DFT results

Cd2O7P2 [C2/c, #15]
functional: r²SCAN
cell volume V: 546.9 Å³
number of formula units Z: 4
volume per atom: 12.43 Å³

COTm2 [Fd-3m, #227]
functional: r²SCAN
cell volume V: 918.4 Å³
number of atoms in the cell: 64
volume per atom: 14.35 Å³

AgAsGa2 [C2, #5]
functional: r²SCAN+rVV10
cell volume V (Z = 40): 3198 Å³

O3SnZr [R-3, #148]
functional: r²SCAN+rVV10
cell volume V (hexagonal axes, Z = 6): 516.9 Å³
volume per atom: 17.23 Å³

CrRhV4 [P4_2/mmc, #131]
functional: r²SCAN
cell volume V: 316.6 Å³
number of formula units Z: 4

ClI2O3S [P-1, #2]
functional: HSE06+D3
cell volume V: 319.1 Å³
number of formula units Z: 2

Ni2RhTa [P4/mmm, #123]
functional: PBEsol
cell volume V (Z = 1): 50.93 Å³

PdSi2Ti [Pmc2_1, #26]
functional: PET-OMAD-S (machine-learned potential)
cell volume V: 115.7 Å³
number of atoms in the cell: 8
volume per atom: 14.46 Å³